Calculated properties

Calculations on uranium(IV) oxide phosphate (Cmce, no. 64) with r²SCAN+U (remark: without LO-TO splitting) yield a highest-frequency Γ mode without LO–TO splitting of 1245 cm-1.
With r²SCAN+rVV10, we obtain for Y7CoI12 (R-3) (remark: without LO-TO splitting) a highest-frequency Γ mode without LO–TO splitting of 262 cm-1.
With DFT-PBEsol, we obtain for K2PBr5 (C2, no. 5) (remark: without LO-TO splitting) a highest-frequency Γ mode without LO–TO splitting of 338 cm-1.
Calculations on intermetallic Sr2PtAl (R3m, no. 160) with DFT (r2SCAN) (remark: without LO-TO splitting) yield a highest-frequency Γ mode without LO–TO splitting of 300 cm-1.